1. RbBa7Sr8O16 (C2/m): r2SCAN0 conventional cell volume (64 atoms) 1211 Å³, volume per atom 18.92 Å³
2. Al3BN3Sb (P3m1): HSE conventional cell volume (Z = 1) 101.5 Å³
3. MgLaAgIn (F-43m): GGA-PBEsol unit-cell volume (16 atoms) 384.3 Å³
4. Nb2AlC MAX phase (P6_3/mmc): GGA-PBE cell volume V (Z = 2) 117.0 Å³, volume per atom 14.63 Å³
5. SrCaSnO4 (Pmc2_1): rigid-ion Morse (force field) volume of the conventional unit cell 197.4 Å³, number of atoms in the cell 14, volume per atom 14.10 Å³
6. YRu2P2 (I4/mmm): GGA-PBEsol volume of the unit cell 152.5 Å³, number of formula units Z 2
7. BaCr(PO4)2 (C2/m): r2SCAN+U volume of the unit cell (Z = 2) 317.5 Å³
8. Ga4Se3S2 (C2/m): r2SCAN+rVV10 unit cell volume (18 atoms) 359.3 Å³
9. RbAg2SbSe4 (I-42m): r2SCAN+rVV10 cell volume V (16 atoms) 458.2 Å³
10. TaTi3C4 (Cmmm): PET-OMat-S (machine-learned potential) unit cell volume 167.5 Å³, number of atoms in the cell 16
11. Ta2Se5 (C2/m): r2SCAN+rVV10 unit cell volume 1212 Å³, number of formula units Z 8
12. Ir3Te2Se6 (R-3): r²SCAN volume of the unit cell (hexagonal axes) 714.1 Å³, number of atoms in the cell 33, volume per atom 21.64 Å³
13. cotunnite HfO2: MACE-MPA-0+D3(BJ) (machine-learned potential) volume of the unit cell (12 atoms) 119.2 Å³
14. AgCuCdSiS4 (I-4): BLYP volume of the conventional unit cell 364.1 Å³, number of formula units Z 2
15. Ni3Zn5 (Cmmm): r²SCAN unit cell volume (16 atoms) 193.4 Å³
16. Co2PS3 (P2_1): r²SCAN conventional cell volume (Z = 2) 163.0 Å³
17. Ga3N2As (R32): r2SCAN+rVV10 unit cell volume (hexagonal axes, Z = 6) 735.3 Å³
18. Ti5VC4 (C2/m): r²SCAN unit cell volume (Z = 2) 234.2 Å³
19. ordered Ga0.5Al0.5N (P3m1): PBEsol+D3 cell volume V 43.57 Å³, number of atoms in the cell 4
20. γ-GaSe: PBE+D3(BJ) unit-cell volume (hexagonal axes) 294.4 Å³, number of atoms in the cell 12
21. B-type Sc2O3: r²SCAN volume of the conventional unit cell 332.1 Å³, number of formula units Z 6, volume per atom 11.07 Å³
22. TaRuSb (F-43m): LDA unit cell volume (Z = 4) 224.1 Å³
23. infinite-layer nickelate GdNiO2: MACE-MPA-0 (machine-learned potential) unit-cell volume 49.11 Å³, number of formula units Z 1, volume per atom 12.28 Å³
24. In3PAsSb (P3m1): rev-vdW-DF2 unit cell volume (Z = 1) 184.0 Å³
25. MgCu2O3 (Pmmn): GGA-PBEsol unit cell volume (Z = 2) 119.6 Å³
26. PdGeS4 (P-1): HSE06+D3(BJ) cell volume V (6 atoms) 108.5 Å³
27. brownmillerite-type Sr2MnGaO5: r²SCAN unit cell volume 479.2 Å³, number of atoms in the cell 36
28. LaSb (P4/mmm): PET-OMat-S (machine-learned potential) unit cell volume (2 atoms) 60.95 Å³
29. Ca2YPt (Amm2): r²SCAN unit cell volume (Z = 2) 258.2 Å³
30. LaNaOSe (P4/nmm): r²SCAN conventional cell volume (Z = 2) 170.2 Å³
31. YbIn2P2 (R-3m): r²SCAN unit-cell volume (hexagonal axes) 364.5 Å³, number of formula units Z 3
32. VWP4 (Cm): r²SCAN cell volume (Z = 2) 171.0 Å³